| formula | space group | theory | volume of the unit cell [Å³] | number of atoms in the cell |
|---|---|---|---|---|
| Fe | Fm-3m | PBEsol | 39.57 | 4 |